First-principles data

1. Pd5AgAu4 [P4/mmm]: DFT (r2SCAN) bulk modulus 164 GPa
2. HfTi2Te6 [P-31m], sheet, 1 layer: r2SCAN+D3(BJ) (remark: doubtful) work function 4.88 eV
3. Mg5Rh6As [Immm]: DFT (r2SCAN) field gradient Vzz (As) -2.68 ×10²¹ V/m², field gradient's asymmetry (As) 0.98, quadrupole coupling size (As) 20.1 MHz, highest NQR line (As) 11.6 MHz
4. AgBiCr2O8 [I-4]: r2SCAN shifted to the HSE06 gap calculated onset above band gap 0.01 eV, onset of direct absorption at 10 per μm 2.82 eV, direct absorption at 589 nm 0.00 per μm, efficiency of an ideal solar cell 0.5 μm thick by direct absorption 11.4 %
5. TiO2 (titanium(IV) oxide), interstitial Ni (Ni_i) diffusion, anatase, doubly positive, unpaired electrons: 2: hybrid DFT (HSE06) (remark: this method missed its lab check) migration barrier (in all three dimensions) 0.68 eV
6. K2Ru(NO)(NO2)2Cl3 [P21/m]: DFT (r2SCAN) formation energy -0.97 eV per atom
7. Mg13Co [C2/m], neutral Mg-site vacancy (site 1 of 5), 28-atom simulation cell, Mg-rich chemical potentials: r2SCAN+rVV10 formation energy 0.90 eV
8. Zr2Ni3Sn2 [R3m]: DFT (r2SCAN) calculated band gap with spin-orbit coupling 0.00 eV
9. KNaHgTe2 [I-4m2]: vdW-DF3-opt1 (remark: without LO-TO splitting) highest zone-center phonon 200 cm⁻¹
10. HfTi2Cr2N5 [R3m], R3m ordering, 30% unlike pairs: PBEsol+DMFT (remark: not the ground state) calculated band gap 0.00 eV
11. YTi2In4 [I4/mmm]: DFT (r2SCAN) formation energy -0.39 eV per atom
12. Li2AuInCl6 [R3]: DFT (PBEsol) bulk modulus 24 GPa
13. InSbO4 (indium antimonate) [I41md]: DFT (r2SCAN) density 6.78 g/cm³, energy above competing phases 39 meV/atom, cohesive energy 4.40 eV/atom; vs experimental value: InSbO4 (tetragonal, P42/mnm): density 6.89 g/cm³ (calculated from lattice parameters)
14. Y4AsBiSb2 [Cmmm]: hybrid DFT (HSE06) calculated band gap 0.00 eV
15. Mo2CoB2 [Immm]: DFT (r2SCAN) plasma energy 4.2 eV, root mean square Fermi speed 0.36 ×10⁶ m/s, states of both spins at Fermi level 0.54 per eV per atom, electron phonon coupling lambda 0.35, transport electron phonon coupling 0.39, phonon energy below which half of the transport coupling lies 27 meV
16. Ga [Cmcm]: DFT (r2SCAN) resistivity times mean free path along worst axis 8.61 ×10⁻¹⁶ Ω m²
17. Ba2Au7Ga [P-4m2]: DFT (r2SCAN) nearest neighbours (Au–Au) 2.68 Å, nearest neighbours (Au–Ga) 2.69 Å, nearest neighbours (Ba–Au) 3.51 Å
18. NASICON-type RbSn2(PO4)3, valence-band holes: r2SCAN+SOC (remark: The holes are so heavy that they may hop rather than move in bands, which the calculation assumes) Seebeck coefficient at 900 K (doping 1e+18 per cm³) 870 μV/K, Seebeck coefficient at 900 K (doping 1e+19 per cm³) 671 μV/K, Seebeck coefficient at 900 K (doping 1e+20 per cm³) 473 μV/K, Seebeck coefficient at 900 K (doping 1e+21 per cm³) 275 μV/K
19. CuSi2 [P4/mmm]: hybrid DFT (HSE06) lowest optical phonon at the zone centre (negative if imaginary) 52.94 cm⁻¹
20. SrCa2Pd2Pt7 [R-3m]: DFT (r2SCAN) bulk modulus 153 GPa
21. orthorhombic NiGe(001) on top of cubic CaS(100): r2SCAN+rVV10 (remark: this method failed a lab check: work of separation) work of separation 0.679 J/m²
22. Ti2PS10 [P21212]: r2SCAN+rVV10 bulk over shear modulus 1.42, longitudinal sound speed 3.67 km/s, transverse sound speed 2.21 km/s, mean sound speed 2.45 km/s, Debye temperature 253 K, minimum lattice thermal conductivity 0.54 W/(m K)
23. La2Nb2Ge2N [I4/mmm]: DFT (r2SCAN) electrons per atom (filled shells, Ge 4s) 1.3, band centre from the Fermi level (filled shells, Ge 4s) -8.54 eV, electrons per atom (filled shells, Ge 4p) 2.9, band centre from the Fermi level (filled shells, Ge 4p) -2.36 eV, electrons per atom (filled shells, N 2p) 4.0, band centre from the Fermi level (filled shells, N 2p) -5.02 eV
24. Zr15WN16 [Cmmm], (110) surface: DFT (r2SCAN) surface energy 1.48 J/m²